Simulation summary

## Rh2Ni3 [Immm]
PBEsol+DMFT results
Sommerfeld coefficient γ: 32.355 mJ/(mol K²)

## Dy3ReO7 [C2221]
r²SCAN results
molar heat capacity at constant volume at 50 K: 42 J/(mol K)
molar heat capacity at constant volume at 100 K: 99 J/(mol K)
molar heat capacity at constant volume at 200 K: 177 J/(mol K)
molar heat capacity at constant volume at 298 K: 217 J/(mol K)
molar heat capacity at constant volume at 600 K: 256 J/(mol K)
molar heat capacity at constant volume at 1000 K: 267 J/(mol K)

## AgAu3ZnGa [P21/m]
r²SCAN results
energy above the convex hull: 78 meV per atom
E_coh per atom: 3.01 eV per atom
density of states at the Fermi energy: 0.26 per eV per atom
bare Sommerfeld coefficient: 3.72 mJ/(mol K²)
calculated density: 13.73 g cm⁻³
DFT+SOC formation energy: -0.106 eV per atom

## Lu2Fe12P7 [P-6]
r²SCAN results
energy above the convex hull: 27 meV per atom
E_coh per atom: 4.76 eV per atom
density of states at the Fermi energy: 0.52 per eV per atom
bare Sommerfeld coefficient: 25.8 mJ/(mol K²)
calculated density: 7.96 g cm⁻³

## Ni2In3Bi [Fmm2]
PBEsol+DMFT results
Sommerfeld coefficient γ: 8.952 mJ/(mol K²)

## Ru2TiGe [P4/mmm]
r²SCAN results
energy above the convex hull: 85 meV per atom
E_coh per atom: 5.97 eV per atom
density of states at the Fermi energy: 0.04 per eV per atom
bare Sommerfeld coefficient: 0.40 mJ/(mol K²)
calculated density: 9.71 g cm⁻³

## Sc4AsS3 [Cmmm]
r²SCAN results
energy above the convex hull: 12 meV per atom
E_coh per atom: 5.47 eV per atom
density of states at the Fermi energy: 0.46 per eV per atom
bare Sommerfeld coefficient: 8.72 mJ/(mol K²)
calculated density: 3.96 g cm⁻³

## Zr3ON [R-3]
r²SCAN results
molar heat capacity at constant volume at 50 K: 14.0 J/(mol K)
molar heat capacity at constant volume at 100 K: 47.5 J/(mol K)
molar heat capacity at constant volume at 200 K: 87.5 J/(mol K)
molar heat capacity at constant volume at 298 K: 104.5 J/(mol K)
molar heat capacity at constant volume at 600 K: 119.0 J/(mol K)
molar heat capacity at constant volume at 1000 K: 122.5 J/(mol K)

## NbAu2Ag (110) surface [P4/mmm], film 4.1 angstroms in thickness
PBEsol+DMFT results
Sommerfeld coefficient γ: 8.776 mJ/(mol K²)

## Pt5Al3 with 2/20 substitution of Pt atoms by Ag and 2/12 substitution of Al atoms by Pb
r²SCAN results
remark: it fails the test of stability
volume change on formation from the elements: -4.52 %
heat of formation: -0.760 eV/atom
energy relative to competing phases: 0.068 eV/atom

## Ca3N2 [P63/mmc]
r²SCAN results
S_298.15: 121.40 J/(mol K)
observed: Ca3N2 (Ia-3): standard entropy 25 cal/(mol K) (298 K)

## Bi3TeS2 [P-3m1]
r²SCAN+rVV10 results
vib. entropy (50 K): 59.4 J/(mol K)
vib. entropy (100 K): 127.8 J/(mol K)
vib. entropy (200 K): 218.4 J/(mol K)
vib. entropy (298 K): 275.4 J/(mol K)
vib. entropy (600 K): 378.0 J/(mol K)
vib. entropy (1000 K): 454.2 J/(mol K)

## Ba2SrLaS4 [P2/m]
r²SCAN+rVV10 results
energy above the convex hull: 27 meV per atom
E_coh per atom: 5.30 eV per atom
density of states at the Fermi energy: 0.26 per eV per atom
bare Sommerfeld coefficient: 4.88 mJ/(mol K²)
calculated density: 4.52 g cm⁻³

## LiLaPd6B [F-43m], element: Li
r²SCAN, harmonic results
ratio of upper to lower edge energy of the lowest-energy phonon gap with the r2SCAN meta-GGA (taken as 1 if gapless): 1.05
r2SCAN zero-point vibrational energy: 33.0 meV per atom
S_vib(298 K, r2SCAN): 313.2 J/(mol K)
Li phonon band center from r2SCAN: 249 cm^-1
mean force constant of Li (r2SCAN): 25 N/m
one-dimensional root-mean-square displacement of lithium at 0 K from r2SCAN: 0.1001 Å

## Zr2Si [I4/mcm]
PBEsol results
minimum optical phonon frequency ω_min at the Γ point (imaginary modes negative): 148.4 cm^-1
average linear thermal expansion coefficient at 300 K: 6.885 ppm/K
α⊥c(300 K): 5.171 ppm/K
linear thermal expansion coefficient parallel to the c axis at 300 K: 10.31 ppm/K
thermodynamic Grüneisen parameter γth at 300 K: 1.366
heat capacity Cp at 300 K: 69.78 J/(mol K)

## VNi4P2 [P42/mnm]
r²SCAN results
energy above the convex hull: 51 meV per atom
E_coh per atom: 4.85 eV per atom
density of states at the Fermi energy: 0.51 per eV per atom
bare Sommerfeld coefficient: 8.40 mJ/(mol K²)
calculated density: 7.18 g cm⁻³